compound & space group & system & theory & remark & result \\
\hline
BaCu2 & Fd-3m & - & DFT-PBEsol & without LO-TO splitting & highest-frequency Γ mode without LO–TO splitting 128 cm^-1 \\
ordered In0.75Al0.25P & I-42m & - & r2SCAN with spin-orbit coupling & - & r²SCAN valence-band split-off gap Δso 0.090 eV; r²SCAN spin-splitting energy ΔE at the VBM 0.000 meV; linear-in-k spin-splitting parameter of the valence band edge from r²SCAN 0.01 eV Å; r2SCAN Rashba fraction of the VBM spin texture 0.00 %; r²SCAN spin-splitting energy ΔE at the CBM 0.000 meV \\
Si2CO6 & P2_1/c & - & r2SCAN+rVV10 & - & E_form -2.47 eV atom⁻¹ \\
Zr3Ti2N5 & Immm & - & DFT (r2SCAN) & - & electronic density of states near the Fermi level (within about 0.2 eV) 0.358 states/eV per atom \\
Y13Co2 & P-1 & - & DFT (r2SCAN) & - & elastic modulus c11 71.2 GPa; elastic modulus c12 23.2 GPa; elastic modulus c13 22.8 GPa; elastic modulus c22 69.3 GPa; elastic modulus c23 23.4 GPa; elastic modulus c33 69.7 GPa \\
LaCu3Mn4O12 & Im-3 & - & r2SCAN+U & - & interband imaginary permittivity ε″ at 0.5 eV 4.8; interband imaginary permittivity ε″ at 0.75 eV 2.0; interband imaginary permittivity ε″ at 1 eV 1.5; interband imaginary permittivity ε″ at 1.25 eV 1.5; interband imaginary permittivity ε″ at 1.5 eV 4.7; interband imaginary permittivity ε″ at 2 eV 2.7 \\
TcSi & P213 & - & DFT (r2SCAN) & - & modulus of elasticity in shear 108 GPa; elastic modulus 282 GPa \\
Sr2AlMoO6 (110) surface & I4/mmm & AlMoO4 termination above Sr2O2, from the bulk band edges & r2SCAN+U & - & VBM depth below vacuum 4.87 eV \\
C14H10Cl2Fe2O4Si & C2/c & - & r2SCAN+rVV10 & - & energy above the hull (EAH) 330 meV/atom; cohesive energy Ec 5.17 eV atom⁻¹; crystallographic density Dx 1.89 g/cm³ \\
Tb3Cu3Sb4 & I-43d & at 300 K & DFT (r2SCAN) & - & force from third-order IFCs as % of that from second-order IFCs at classical thermal displacements 17; percentage contribution of four-phonon processes to the scattering of heat-carrying phonons 4; percentage contribution of tunneling to thermal conductivity 9 \\
Zn3In2S6 & P3m1 & - & revTPSS & - & E_form -0.59 eV atom⁻¹ \\
Ce2IrPtSi2 & Imm2 & 1 + 1 superlattice & hybrid DFT (HSE06) & - & mean atomic volume 20.0 Å³ per atom \\
Li3Ni2SbO6 & C2/m & - & r2SCAN+U & - & electron effective mass m* along a direction tilted 5° from the reciprocal axis a* 0.50 m_e; me*[010] 0.51 m_e; me* at 5° from c 0.60 m_e \\
In4GeS4 & Pa-3 & - & DFT (r2SCAN) & without LO-TO splitting & highest-frequency Γ mode without LO–TO splitting 327 cm^-1 \\
Mo2N3 & Cm & - & DFT (r2SCAN) & - & interband imaginary permittivity ε″ at 3 eV 15; interband imaginary permittivity ε″ at 5 eV 13 \\
AgInGa6 & Pmm2 & - & DFT (r2SCAN) & - & unscreened plasma frequency 7.64 eV; vF,rms 11.7 ×10⁵ m/s; ρ0λ product 10.5 ×10⁻¹⁶ Ω m²; minimum plasma frequency 6.38 eV; maximum plasma frequency 8.94 eV; product of bulk resistivity and mean free path (ρ0λ) along the optimal axis 8.20 ×10⁻¹⁶ Ω m² \\
hexagonal C(0001)/tetragonal Ba4Sb2O(001) interface & - & - & r2SCAN+rVV10 & this method failed a lab check: work of separation & work of separation 0.382 J m-2 \\
HfSi2As2S2 & P-3m1 & - & r2SCAN+D4 & - & mean atomic volume 22.8 Å³ per atom \\
CuCo3(PO4)4 & Pm & (010) surface, ending in 2 O over Co2P2O4, 2 O and 2 O, from the bulk band edges & DFT (r2SCAN) & - & E_vac − E_CBM 7.64 eV \\
gamma-silver sulfide iodide & - & - & DFT (r2SCAN) & - & ωLO,max 262 cm^-1 \\
LuWO4 & P2/c & - & Boltzmann equation in r2SCAN+U & without scattering by spins & ratio of κph along the most conductive direction to that along the least conductive (300 K, Boltzmann equation, r²SCAN+U) 1.80; r2SCAN+U BTE phonon thermal conductivity κph in the direction of poorest heat conduction at 300 K 4.53 W/m-K; average lattice thermal conductivity at 300 K from the Boltzmann transport equation with r2SCAN+U 6.60 W/m-K; r2SCAN+U direction-averaged lattice thermal conductivity κL for 20 nm grains at 300 K 2.95 W/m-K \\
MnFe3 & I4/mmm & - & r2SCAN+SOC & - & magnetic polarization J (spin only) 2.70 T \\
ScTa2Ir9 & P4/mmm & - & DFT (r2SCAN) & - & unscreened plasma frequency 5.17 eV; vF,rms 5.47 ×10⁵ m/s; ρ0λ product 10.8 ×10⁻¹⁶ Ω m²; minimum plasma frequency 4.86 eV; maximum plasma frequency 5.32 eV; product of bulk resistivity and mean free path (ρ0λ) along the optimal axis 10.1 ×10⁻¹⁶ Ω m² \\
CaVOS2 & C2/m & - & DFT (r2SCAN) & - & energy above the hull (EAH) 79 meV/atom; cohesive energy Ec 5.12 eV atom⁻¹; crystallographic density Dx 3.51 g/cm³ \\